r²SCAN+rVV10 with HSE06 band edges predicts that S on Cd's site in HgCdS2 (space group Pna21) (in the growth that favours it most) (remark: further charges may be stable) has an energy of formation for net charge +3 with the electron chemical potential at the VBM of 0.86 eV, an energy of formation for net charge +2 with the electron chemical potential at the VBM of 0.68 eV, an energy of formation for net charge +1 with the electron chemical potential at the VBM of 1.04 eV and an energy of formation for net charge 0 with the electron chemical potential at the VBM of 1.71 eV. hybrid DFT (HSE06) predicts that Sr2FeGeN (space group P21/m) has a calculated E_gap of 0.00 eV. PET-OMAD-S+D3(BJ) (machine-learned potential) predicts that Sn3S5Se (space group P31m) (biaxial ε_∥ = +1.5%, (0001) plane) has a min. optical phonon freq. at Γ (imag. as negative) of 64.32 1/cm. DFT (r2SCAN) gives TaMnSi (space group P-62m) a Fermi-level density of states of 0.50 per eV per atom. r²SCAN+rVV10 gives K2PaNpS4 (space group P2/m) a ΔE_f of -1.84 eV/atom. DFT (r2SCAN) gives U2PS (space group R-3m) a reflectance dip wavelength of 490 nm and a reflectivity at the dip of 28 %. DFT (r2SCAN) predicts that Mg2PtGe (space group P21/m) has an interband ε_2 at 3 eV of 14 and an interband ε_2 at 5 eV of 6.2. r²SCAN+rVV10 gives ZnSb2O3Cl2 (space group Pnma) an EFG V_zz (Zn) of 4.61 ×10²¹ V/m², an EFG asymmetry parameter η at the Zn site of 0.56, a size of the Zn NMR quadrupolar coupling C_Q of 13.6 MHz and a frequency of the uppermost Zn NQR line of 3.87 MHz. r²SCAN+D3(BJ) gives TlSnSe3 (space group P-31m) a min. optical phonon freq. at Γ (imag. as negative) of 26.35 1/cm. r²SCAN+rVV10 predicts that K3CaY3Te7 (space group R3m) has a V/N of 34.9 Å³/atom. HSE12s gives BaNi3Cu2 (space group P6/mmm) a min. optical phonon freq. at Γ (imag. as negative) of 45.18 1/cm. DFT-LDA gives CrB-type manganese monoboride a mean density of states in a window of roughly ±0.2 eV centred on E_F of 0.491 states/eV per atom, a mean Fermi speed of 3.045 10⁵ m/s and a spin polarization ratio near the Fermi energy of 7.68 %. DFT (r2SCAN) predicts that Tl2Te3O7 (space group P-1) has a n(Tl 6s) per atom summed over filled states of 1.8, a mean energy of the filled thallium 6s states measured from the valence band edge of -2.88 eV, a n(Tl 6p) per atom summed over filled states of 0.7, a mean energy of the filled thallium 6p states measured from the valence band edge of -2.68 eV, a n(Te 5s) per atom summed over filled states of 1.3 and a mean energy of the filled tellurium 5s states measured from the valence band edge of -8.42 eV. HSE06+SOC gives conduction-band electrons in SrAs (space group P-62m) a thermoelectric power at 900 K and a carrier density of 1e+18 cm⁻³ of -323 μV/K, a thermoelectric power at 900 K and a carrier density of 1e+19 cm⁻³ of -360 μV/K, a thermoelectric power at 900 K and a carrier density of 1e+20 cm⁻³ of -197 μV/K and a thermoelectric power at 900 K and a carrier density of 1e+21 cm⁻³ of -88 μV/K. r²SCAN+rVV10 predicts that Sb3Te2S8 (space group C2/m) has an interband ε_2 at 3 eV of 15 and an interband ε_2 at 5 eV of 7.3. DFT (r2SCAN) predicts that Sr4GaSn3 (space group Pmm2) has a single-crystal elastic constant C11 of 73.7 GPa, a single-crystal elastic constant C12 of 19.8 GPa, a single-crystal elastic constant C13 of 18.4 GPa, a single-crystal elastic constant C22 of 68.3 GPa, a single-crystal elastic constant C23 of 17.8 GPa and a single-crystal elastic constant C33 of 69.4 GPa.